Computed values

Task: estimate the r2SCAN, for the best-conducting or the mean polarisation result for cubic Mg2AgAu intermetallic (Fm-3m).
Answer: lowest plasmon energy (best-conducting or mean polarization) 7.85 eV

Q: What does r2SCAN give for triclinic LiAl(SO4)2 (lithium aluminum sulfate) (P1)?
A: The volume is 11.1 A^3/atom.